Computed values

Sn5Ge5Si2 (P3m1, No. 156), As_Ge center (site 1 of 5), site fraction 1/15 | LDA (remark: doubtful: it includes the strain energy of another functional's geometry) | substitution energy: 0.22 eV
Tl4PbTe3 (I4/mcm, No. 140), Br_Te center (8-fold site), site fraction 1/12 | PBEsol (remark: doubtful) | substitution energy: -0.57 eV
Sc4Ir3 (R-3m, No. 166), Nb_Sc center (7-fold site), site fraction 1/16 | PET-OMAD-S (machine-learned potential) | substitution energy: 0.83 eV
Ge9C (R3m, No. 160), Al_Ge center (site 8 of 9), site fraction 1/36 | PET-MAD-S 1.6 (machine-learned potential) | substitution energy: -0.10 eV
Pt4NiCu11 (Fmmm), Mg substituting for Cu (site 5 of 5), 1 in 22 | SCAN+rVV10 (remark: doubtful: it includes the strain energy of another functional's geometry) | substitution energy: -1.08 eV
GeAs2Te4 (R-3m), I substituting for Te (6-fold site), 1 in 16 | r2SCAN+rVV10 | substitution energy: 0.12 eV
Ti2Mo4Si5 (C2/c, No. 15), Al_Si center (next to 6 Mo, 3 Si and 1 Ti), site fraction 1/20 | r2SCAN+SOC (remark: doubtful: it includes the strain energy of another functional's geometry) | substitution energy: 0.33 eV
L12 MnPt3 (Pm-3m, No. 221), Nb_Mn center, site fraction 1/8 | PBEsol (remark: doubtful) | substitution energy: -1.77 eV
KAuSe (Cmcm), Hg substituting for Au, 1 in 8 | mBEEF (remark: doubtful: it includes the strain energy of another functional's geometry) | substitution energy: 1.23 eV
ordered Hf0.75Ti0.25O2 (P-43m, No. 215), N_O center (3-fold site), site fraction 1/16 | r²SCAN | substitution energy: 5.41 eV
MgNbGa2 (P4/mmm, No. 123), Cd_Mg center, site fraction 1/8 | r2SCAN+rVV10 | substitution energy: 0.54 eV
SnB2O3F2 (P31m, No. 157), Ge_Sn center, site fraction 1/8 | vdW-DF (remark: doubtful: it includes the strain energy of another functional's geometry) | substitution energy: 0.72 eV
MgFeRh4Al2 (P4/mmm, No. 123), Zn_Al center (site 1 of 2), site fraction 1/8 | PBEsol | substitution energy: 1.57 eV
tetragonal Pt3Al (P4/mbm, No. 127), Mg_Al center, site fraction 1/8 | r²SCAN | substitution energy: 0.59 eV
Zr5TaSb2 (C2/c, No. 15), Pb_Sb center, site fraction 1/8 | PBEsol | substitution energy: 1.22 eV
Ga8As3Sb5 (Amm2), Se substituting for Sb (site 3 of 4), 1 in 10 | r2SCAN+D3(BJ) (remark: doubtful) | substitution energy: -0.06 eV
Ti2RuZn (P4/mmm, No. 123), Ga_Zn center, site fraction 1/8 | r²SCAN | substitution energy: -0.55 eV
LaCr4Se8 (R-3m, No. 166), vanadium-on-chromium substitution (site 2 of 2), site fraction 1/8 | r²SCAN (remark: doubtful: it includes the strain energy of another functional's geometry) | substitution energy: -0.47 eV
RbTlS (P3m1, No. 156), N_S center, site fraction 1/9 | PET-OMat-S (machine-learned potential) | substitution energy: 4.17 eV
Ru2O5 (C2/c), Cl substituting for O (site 3 of 3), 1 in 20 | PBEsol | substitution energy: 2.36 eV
chalcopyrite CuGaTe2, Pd_Ga center, site fraction 1/10 | TM (remark: doubtful: it includes the strain energy of another functional's geometry) | substitution energy: 1.16 eV
Ca2Ru3O8 (P1, No. 1), Sb_Ru center (site 2 of 3), site fraction 1/6 | r²SCAN (remark: doubtful) | substitution energy: -1.74 eV
Mg3IrCu2 (P-3m1, No. 164), Ni_Cu center (site 3 of 3), site fraction 1/12 | optB88-vdW (remark: doubtful: it includes the strain energy of another functional's geometry) | substitution energy: -0.07 eV
MgSc2SnO6 (R3), Cu substituting for Mg, 1 in 4 | r²SCAN | substitution energy: 5.41 eV
Mg3Zn4O7 (C2, No. 5), F_O center (site 3 of 4), site fraction 1/14 | SevenNet-l3i5 (machine-learned potential) | substitution energy: -0.26 eV
MgZn7S5Te3 (Cm), Hg substituting for Zn (site 4 of 7), 1 in 14 | r2SCAN+SOC | substitution energy: 1.36 eV
BeTi (Pm-3m), Zr substituting for Ti, 1 in 32 | r2SCAN+rVV10 | substitution energy: 0.35 eV
BiO2 (Pnna, No. 52), Ge_Bi center (site 1 of 2), site fraction 1/16 | HSE06 (remark: doubtful: it includes the strain energy of another functional's geometry) | substitution energy: 0.82 eV
Ta2MoPd (P4/mmm, No. 123), Fe_Mo center, site fraction 1/8 | PET-OMat-S (machine-learned potential) | substitution energy: 0.64 eV
MgLa2Ir4Si3 (C222, No. 21), Ni_Ir center (site 2 of 3), site fraction 1/12 | PBEsol | substitution energy: 0.96 eV
GaSH (P1, No. 1), P_S center (site 1 of 2), site fraction 1/8 | r2SCAN+rVV10 | substitution energy: 2.20 eV
BaGa2O4 (Ama2, No. 40), Ge_Ga center, site fraction 1/12 | PBEsol | substitution energy: 1.74 eV